First-principles data

[r2SCAN+U] tetragonal Cu1 O4 S1 (#112): energy above the convex hull = 114 meV/atom, ρ_calc = 3.43 g/cm³; vs measured: Cu1 O4 S1 (chalcocyanite, Pnma): density = 3.89 g/cm³ (calculated from the cell, X-ray cell)